DFT results

PET-MAD-S 1.6 (machine-learned potential) gives ZnAg2SiO4 (Pc) ((001) biaxial strain, ε = -3%) a lowest ω_opt(Γ) (< 0 if imaginary) of 48.16 cm-1. PET-OMAD-S (machine-learned potential) gives TiCd2Sn (P4/mmm) a lowest ω_opt(Γ) (< 0 if imaginary) of 87.69 cm-1. MACE-MPA-0 (machine-learned potential) predicts that AlFe2Sc2 (Immm) has a lowest ω_opt(Γ) (< 0 if imaginary) of 145.4 cm-1. DFT (r2SCAN) predicts that Ga2Se2Te (I41md) ((110) biaxial strain, ε = -1.5%) has a lowest ω_opt(Γ) (< 0 if imaginary) of 45.71 cm-1.